Computed values

When Ba2CeCu2Se5 (space group C2/m) is calculated with r²SCAN+rVV10, the occupation n_5p per Ba atom is 6.0, the occupied Ba 5p band centre relative to the VBM is -12.94 eV, the occupation n_5d per Ce atom is 2.2, the occupation n_4f per Ce atom is 1.1, the occupied Ce 4f band centre relative to the VBM is -1.09 eV and the occupation n_3d per Cu atom is 9.7.

We ran r²SCAN+U on Ba2MnReO6 (space group Fm-3m) and found that its occupation n_5p per Ba atom is 5.9, its occupied Ba 5p band center relative to the Fermi level is -12.86 eV, its occupation n_3d per Mn atom is 5.2, its occupied Mn 3d band center relative to the Fermi level is -3.48 eV, its occupation n_5d per Re atom is 4.0 and its occupied Re 5d band center relative to the Fermi level is -6.22 eV.

When Fe2Si3 (space group Pbcn, no. 60) is calculated with r2SCAN meta-GGA, the hull distance is 80 meV per atom, the energy of cohesion is 4.87 eV atom⁻¹ and the crystallographic density D_x is 5.58 g/cc.

We ran r2SCAN meta-GGA on FrKAg2Te2 (space group P-3m1) and found that its enthalpy of formation is -0.8 eV atom⁻¹.

We ran r²SCAN+rVV10 on C0.51H0.49 glass (1.513 g/cm3) (remark: a learned potential made the glass) and found that its harmonic vibrational heat capacity per unit mass at 500 K is 1.87 J/(g K) and its harmonic vibrational heat capacity per unit mass at 600 K is 2.14 J/(g K).

We ran r²SCAN+rVV10 shifted to the HSE06 gap on BaSrZnS3 (space group Pnma, no. 62) and found that its long-wavelength index of refraction is 2.22, its optical dielectric constant is 4.95, its refractive index at a wavelength of 589 nm is 2.32, its long-wavelength birefringence is 0.043, its birefringence at 589 nm is 0.051 and its Abbe number is 18.

When Ag2Ir2O5 (space group Cmcm) is calculated with r2SCAN meta-GGA, the enthalpy of formation is -0.5 eV atom⁻¹.

When La3CuZn2 (space group P4/mmm, no. 123) is calculated with r2SCAN meta-GGA, the shear modulus G is 24.5 GPa, the modulus of elasticity is 63.5 GPa, the Poisson ratio (ν) is 0.29, the crystallographic density D_x is 6.57 g/cc, the bulk modulus (K) is 51.6 GPa and the universal anisotropy is 0.33.